DFT results

At the r²SCAN level, KLi₆SbO₆ (R3̄m) shows a mean Bader charge (K) of 0.81 e, a mean Bader charge (Li) of 0.88 e, a mean Bader charge (Sb) of 2.99 e and a mean Bader charge (O) of -1.51 e.